DFT results

Calculations on tetragonal Tl4Sr9H [I4/m] with r2SCAN yield a DOS at the Fermi level (SOC included) of 0.90 per eV per atom. Calculations on Ag14AuZn [Amm2] with r2SCAN yield a DOS at the Fermi level (SOC included) of 0.26 per eV per atom. Calculations on IrPtZn2 [P4/mmm] with r2SCAN yield a DOS at the Fermi level (SOC included) of 0.33 per eV per atom and a cohesive energy E_c including the spin-orbit interaction of 4.01 eV per atom. Calculations on rhombohedral Bi2ScSr [R-3m] with r2SCAN+rVV10 yield a DOS at the Fermi level (SOC included) of 0.50 per eV per atom. Calculations on La8Au2Si [C2/m] with r2SCAN yield a DOS at the Fermi level (SOC included) of 0.92 per eV per atom. Calculations on tetragonal Sn3ZnPd4Ca2 [P-4m2] with r2SCAN yield a DOS at the Fermi level (SOC included) of 0.46 per eV per atom. Calculations on monoclinic InAu4Ba [C2/m] with r2SCAN yield a DOS at the Fermi level (SOC included) of 0.32 per eV per atom. With r2SCAN+rVV10, we obtain for tetragonal SnAg4Sr2Sb3 [P-4m2] a DOS at the Fermi level (SOC included) of 0.29 per eV per atom. Calculations on YAuZn2 [Cmcm] with r2SCAN yield a DOS at the Fermi level (SOC included) of 0.57 per eV per atom. Calculations on hexagonal WNbSe4 [P-6m2] with r2SCAN+rVV10 yield a DOS at the Fermi level (SOC included) of 0.13 per eV per atom. With r2SCAN, we obtain for Pd8Si2Bi [C2/m] a DOS at the Fermi level (SOC included) of 0.38 per eV per atom. With r2SCAN, we obtain for TaNbIr6 [P4/mmm] a DOS at the Fermi level (SOC included) of 0.29 per eV per atom and a cohesive energy E_c including the spin-orbit interaction of 7.23 eV per atom.